{"compound": "serrabrancaite (MnPO4·H2O)", "method": "r2SCAN+U", "Mn 3d orbital occupancy per atom": 4.9, "DOS-weighted average of E − E_VBM over occupied Mn 3d states [eV]": -3.29, "H 1s orbital occupancy per atom": 0.4, "DOS-weighted average of E − E_VBM over occupied H 1s states [eV]": -7.50, "P 3p orbital occupancy per atom": 1.0, "DOS-weighted average of E − E_VBM over occupied P 3p states [eV]": -5.45}